Within r2SCAN+rVV10, Ti5Se4(100) [I4/m] covered by PrPt2(111) [Fd-3m] is found to have a work of separation of 1.61 J m⁻², a shortest distance across the interface of 2.34 Å and an interfacial contact potential of 0.532 eV.